[DFT-r2SCAN] Bi2 P1 Sb1 Tl4 in I-4, tetragonal: unit-cell volume = 583.5 Å³, number of formula units Z = 2
[DFT-PBEsol] Cd1 Ge1 K2 S4 in C2, monoclinic: cell volume = 421.6 Å³, number of formula units Z = 2
[DFT-r2SCAN] Au3 In4 K1 in P4/mmm, tetragonal: cell volume V (Z = 1) = 200.8 Å³
[SevenNet-l3i5 (machine-learned potential)] tetragonal SrSnO3 in I4/mcm: unit cell volume = 275.3 Å³, number of atoms in the cell = 20, volume per atom = 13.77 Å³
[MACE-MPA-0 (machine-learned potential)] ordered K0.5Li0.5NbO3 in R32, rhombohedral: volume of the conventional unit cell (hexagonal axes, 30 atoms) = 375.2 Å³, volume per atom = 12.51 Å³
[DFT-r2SCAN] Al20 Cr2 Y1 in Fd-3m, cubic: cell volume V (Z = 8) = 2955 Å³
[DFT-HSE06] Bi1 Br6 Cs1 Mg1 in P312, trigonal: volume of the conventional unit cell = 370.1 Å³, number of atoms in the cell = 9
[DFT-r2SCAN] C4 Nb5 Ti1 in C2/m, monoclinic: cell volume = 257.2 Å³, number of atoms in the cell = 20, volume per atom = 12.86 Å³
[DFT (LDA)] tin dioxide in P3_121, trigonal: unit-cell volume = 132.0 Å³, number of atoms in the cell = 9
[DFT (LDA)] α-SnS in Pnma: volume of the conventional unit cell = 184.3 Å³, number of formula units Z = 4
[r2SCAN+D4] Cu2CdGeF8 in Cmmm: cell volume (Z = 2) = 311.5 Å³
[DFT-PBEsol] Na2La2Si3O10 in I4/mmm: volume of the conventional unit cell (Z = 2) = 363.3 Å³